rhombohedral CrWF$_{6}$ [R-3] / MVS / net moment: 0.01 μB/formula unit
cubic La$_{4}$Rh$_{7}$Tl$_{6}$ [Im-3m] / r²SCAN / net moment: 0.00 μB/formula unit
rhombohedral HgReO$_{4}$ [R-3] / r²SCAN+rVV10 / net moment: 0.00 μB/formula unit
rhombohedral AcCrS$_{3}$ [R-3c] / r²SCAN+rVV10 / net moment: 0.00 μB/formula unit